Crystal, Symmetry, experiment, Method, Bulk modulus [GPa]
β-ferrous selenide, P4/nmm, bulk modulus = 31 GPa (high-resolution neutron powder diffraction), r²SCAN+rVV10, 29
Pb4SnSe2Te3, R3m, -, GFN1-xTB (tight binding), 98